Calculated properties

SnMgS2 in P4/mmm was studied in PBEsol, where its cell volume (Z = 1) equals 83.59 Å³.
Within r2SCAN, Ga3Ru4Mn in I4/mmm is found to have a cell volume of 213.9 Å³ and a number of atoms in the cell of 16.
Within PBEsol, NbCoO4 in C2/m is found to have a cell volume of 278.5 Å³ and a number of formula units Z of 4.
Within PET-OMat-S (machine-learned potential), Ba3SrCd2S6 in Cm is found to have a cell volume (24 atoms) of 692.2 Å³.
Within PBEsol, Pb2SrB3P3O15 in C2 is found to have a cell volume (Z = 2) of 564.5 Å³.
Ti2PbBaO6 in P4mm was studied in r²SCAN+rVV10, where its cell volume (Z = 1) equals 125.1 Å³ and its volume per atom equals 12.51 Å³.
Within PET-OMAD-S (machine-learned potential), PtSnS2Se2 in C2 is found to have a cell volume of 278.4 Å³ and a number of atoms in the cell of 12.
ZrNI in P4/nmm was studied in HSE06+D3(BJ), where its cell volume equals 124.4 Å³ and its number of formula units Z equals 2.
Within HISS, Sn5GeSi2C2 in Cm is found to have a cell volume of 435.9 Å³ and a number of formula units Z of 2.
Within r²SCAN+rVV10, AlEuLiF6 in F-43m is found to have a cell volume (Z = 4) of 428.0 Å³ and a volume per atom of 11.89 Å³.
Co9Zr2Th in R-3m was studied in r2SCAN, where its cell volume (hexagonal axes) equals 503.6 Å³ and its number of atoms in the cell equals 36.
Within optB88-vdW, cubic ScN is found to have a cell volume of 91.32 Å³, a number of formula units Z of 4 and a volume per atom of 11.41 Å³.